First-principles data

compound  space group  system  theory  remark  result
zinc orthovanadate (Zn3V2O8)  No. 166  +2% biaxial strain in the (0001) plane  HSE06+BSE  -  electron–hole binding energy of the lowest direct excitonic state 1.062 eV; lowest bright exciton energy 3.644 eV; n_BSE(589 nm) 2.177
Ba3Fe2O6  I4/mmm  -  r2SCANh  -  formation energy per atom -2.5 eV/atom
Ac2SeSCl2  No. 115  -  r2SCAN  -  density 5.786 g cm⁻³; average nearest-neighbour interatomic distance 3.086 Å; mean nearest-neighbour (NN) distance of sulfur for a coordination number of 4 3.068 Å; mean nearest-neighbour (NN) distance of selenium for a coordination number of 4 3.121 Å
ZrNbMo2  No. 123  -  r2SCAN  -  interband ε_2 at 3 eV 20; interband ε_2 at 5 eV 17
Mo5WH6  No. 189  -  r2SCAN+SOC  -  volume per atom 9 A^3/atom
HfSSe  C2/c  sheet, 1 layer  rMS-RPBEl  doubtful  electron effective mass m* 0.39 mₑ
Fe2CoPd3Ni2  No. 160  -  PBEsol  -  magnetic moment 1.2 μB/atom
Sc4C3  No. 220  -  AMSET without the carriers' screening of phonons (r2SCAN's bands fitted to HSE06's, with spin-orbit coupling)  -  POP share of the total hole scattering rate at 900 K (pure crystal) 98 %; best-to-worst-axis S²σ ratio at 900 K from AMSET, at the hole concentration that maximises the best-axis S²σ 1.0; p-type PF_max (AMSET, best axis, 900 K) 32.0 μW/(cm K²); AMSET electrical conductivity at 900 K for a hole concentration of 10¹⁹ cm⁻³ 122 S/cm; hole drift mobility μ computed using AMSET at a carrier density of 10¹⁹ cm⁻³ and 900 K 76 cm²/Vs
weberite-type Ho3TaO7  -  -  r2SCAN  -  max. longitudinal piezo coefficient e 0.15 C m⁻²; maximum longitudinal piezoelectric strain coefficient 0.8 pC/N; highest piezoelectric d constant for shear deformation 3.5 pC/N; absolute value of the hydrostatic piezoelectric charge coefficient 0.0 pC/N; maximum longitudinal g coefficient 4.3 mV m/N; maximum piezoelectric coupling k² for the thickness mode 0.0 %
rock-salt TmN(100) covered by cubic Rb2PtCl6(100), coincidence cell 2  -  -  r2SCAN+rVV10  -  work of separation 0.281 J/m^2; shortest nearest-neighbour distance across the interface 3.04 Å; interfacial dipole shift 0.127 eV
Ti4CrCN4  R-3m  -  HSE06  -  maximum atom-resolved spin moment 2.472 μB
YScTeO6  P-31c  -  r2SCAN shifted to the HSE06 gap  -  index of refraction at 589 nm for light polarized perpendicular to the c-axis 1.94; real part of the refractive index for E ∥ c at 589 nm 1.86